{"compound": "NaH2I", "space_group": "Pmmn, orthorhombic", "method": "r2SCAN+rVV10", "mean electron effective mass [m_e]": 0.39}
{"compound": "Tl3HgCd2F9", "space_group": "P-3m1, trigonal", "method": "DFT (r2SCAN)", "mean electron effective mass [m_e]": 1.20}
{"compound": "LiTlSrCl4", "space_group": "P21/m, monoclinic", "method": "r2SCAN+rVV10", "mean electron effective mass [m_e]": 0.97}
{"compound": "PbCdSe2", "space_group": "R3m, rhombohedral", "method": "HISS+SOC", "mean electron effective mass [m_e]": 0.57}
{"compound": "Sr2Ru7O18", "space_group": "P-1", "method": "hybrid DFT (HSE06)", "mean electron effective mass [m_e]": 4.50}
{"compound": "RbNa3SnO4", "space_group": "I41/a, tetragonal", "method": "DFT (r2SCAN)", "mean electron effective mass [m_e]": 0.43}
{"compound": "Ba2PrRuO6", "space_group": "C2/m, monoclinic", "method": "DFT (r2SCAN)", "mean electron effective mass [m_e]": 0.91}
{"compound": "ScPaVO6", "space_group": "C2, monoclinic", "method": "DFT (r2SCAN)", "mean electron effective mass [m_e]": 17.00}
{"compound": "RbNiH3", "space_group": "P63/mmc", "method": "DFT (r2SCAN)", "mean electron effective mass [m_e]": 0.84}
{"compound": "Sr2GaNbO6", "space_group": "Fm-3m", "method": "DFT (r2SCAN)", "remark": "doubtful", "mean electron effective mass [m_e]": 1.29}
{"compound": "Ba2InGaS5", "space_group": "Cmc21, orthorhombic", "method": "r2SCAN+rVV10", "mean electron effective mass [m_e]": 0.55}
{"compound": "ordered CsNa0.5Li0.5Te0.25Se0.75", "space_group": "Fmm2, orthorhombic", "method": "r2SCAN+D3(BJ)", "mean electron effective mass [m_e]": 0.28}